Simulation summary

V$_2$InC (space group P6$_3$/mmc, no. 194) by MACE-MPA-0 (machine-learned potential) => conventional cell volume 107.7 Å³, number of atoms in the cell 8
Sr$_2$Ag$_3$Zn (space group Fmmm, no. 69) by DFT (r2SCAN) => volume of the unit cell (48 atoms) 1265 Å³
EuPt8NiAl2 (space group I41/amd) by PBE+U => unit cell volume (Z = 4) 803.0 Å³, volume per atom 16.73 Å³
Ag$_2$AlAsSe$_4$ (space group I$\bar{4}$, no. 82) by r²SCAN+rVV10 => unit-cell volume 414.4 Å³, number of formula units Z 2, volume per atom 25.90 Å³
ZrTa$_{11}$Ge$_{24}$ (space group C222, no. 21) by DFT (r2SCAN) => volume of the unit cell 1165 Å³, number of atoms in the cell 72
AlP (space group P6$_3$/mmc, no. 194) by GFN1-xTB (tight binding) (remark: doubtful: it relaxed to a cell whose proportions differ from the given one's by over 8%) => cell volume V (4 atoms) 117.3 Å³, volume per atom 29.33 Å³
Cu$_2$Ga$_2$SiGeSe$_8$ (space group C2, no. 5) by SevenNet-0+D3(BJ) (machine-learned potential) => cell volume V 638.2 Å³, number of formula units Z 2, volume per atom 22.79 Å³
KAsH2 (space group Imm2) by DFT (r2SCAN) => volume of the unit cell 173.6 Å³, number of atoms in the cell 8, volume per atom 21.70 Å³
Ge$_5$S$_2$Se$_3$ (space group R$\bar{3}$m, no. 166) by PET-OMat-S (machine-learned potential) => unit cell volume (hexagonal axes, 30 atoms) 650.1 Å³
Ge$_2$Mn$_3$O$_8$ (space group P2$_1$/c, no. 14) by PBE+U => conventional cell volume (Z = 2) 323.2 Å³
Sc$_3$Hf$_2$Ti$_3$N$_8$ (space group C2/m, no. 12) by DFT-PBEsol => unit-cell volume 337.1 Å³, number of formula units Z 2
Y2Fe15Co2 (space group R-3m) by DFT (r2SCAN) => unit-cell volume (hexagonal axes, 57 atoms) 779.8 Å³
Pt$_2$Ni$_3$CoAl$_6$ (space group Amm2, no. 38) by DFT (r2SCAN) => cell volume V (24 atoms) 302.4 Å³
AlCu (space group Cm, no. 8) by DFT (r2SCAN) => unit cell volume 157.5 Å³, number of atoms in the cell 12
Hg$_7$S$_6$Se (space group Imm2, no. 44) by PET-OMat-S (machine-learned potential) => volume of the unit cell 770.2 Å³, number of formula units Z 2, volume per atom 27.51 Å³
In3Ga4Sb3As4 (space group R3m) by DFT (r2SCAN) => unit cell volume (hexagonal axes, Z = 3) 1171 Å³
SrMg$_3$Cu$_2$ (space group P6/mmm, no. 191) by DFT (r2SCAN) => conventional cell volume (18 atoms) 394.2 Å³
ilmenite-type ZnSnO$_3$ (space group R$\bar{3}$, no. 148) by GAM => conventional cell volume (hexagonal axes) 365.8 Å³, number of atoms in the cell 30
Ni$_2$MnI$_2$ (space group P$\bar{3}$m1, no. 164) by r²SCAN+rVV10 => volume of the conventional unit cell 107.7 Å³, number of formula units Z 1
Rb2MgI4 (space group I4/mmm) by DFT (r2SCAN) => unit-cell volume 616.9 Å³, number of atoms in the cell 14, volume per atom 44.06 Å³
Ti$_5$SnC$_6$ (space group C2/m, no. 12) by SevenNet-0 (machine-learned potential) => volume of the conventional unit cell (Z = 2) 258.4 Å³
In$_2$PAs (space group P3m1, no. 156) by optB86b-vdW => unit cell volume (12 atoms) 329.4 Å³, volume per atom 27.45 Å³
W3Mo2 (space group Fmmm) by EAM (force field) => unit-cell volume 316.9 Å³, number of atoms in the cell 20
TiBi$_2$ (space group Fddd, no. 70) by DFT (r2SCAN) => cell volume V 1166 Å³, number of atoms in the cell 48, volume per atom 24.30 Å³
Mn$_3$GeC (space group Pm$\bar{3}$m, no. 221) by DFT (r2SCAN) => unit cell volume 63.90 Å³, number of atoms in the cell 5, volume per atom 12.78 Å³
La$_4$Ir$_4$ZnPd$_3$ (space group P2/m, no. 10) by DFT-PBEsol => volume of the conventional unit cell (Z = 1) 224.6 Å³, volume per atom 18.71 Å³
CsK$_3$Hg$_4$Sb$_4$ (space group P2/m, no. 10) by PET-MAD-S 1.6+D3(BJ) (machine-learned potential) => cell volume V 417.0 Å³, number of formula units Z 1
K$_2$ZnGeCl$_6$ (space group R3, no. 146) by DFT-PBEsol (remark: doubtful: two programs disagree under PBEsol) => cell volume V (hexagonal axes) 928.1 Å³, number of atoms in the cell 30, volume per atom 30.94 Å³
Li2LaBiTe4 (space group P2/m) by hybrid DFT (HSE06) => volume of the unit cell (8 atoms) 243.7 Å³
KTmMnTe$_3$ (space group Cmcm, no. 63) by r²SCAN+rVV10 => volume of the unit cell (24 atoms) 772.3 Å³
BiAlO$_3$ (space group Cm, no. 8) by optB86b-vdW => unit cell volume (10 atoms) 119.2 Å³
Pd$_2$Pt$_4$Cu$_3$ (space group P3m1, no. 156) by DFT (r2SCAN) => unit cell volume 128.6 Å³, number of atoms in the cell 9